Simulation summary

When substitutional F on the O site in K4Na2Si6O15 (space group C2/c, monoclinic) (site 8f at 0.14 0.11 0.62, in the growth that favours it most) is calculated with r2SCAN with HSE06 band edges, the defect formation energy at mid-gap is -0.35 eV.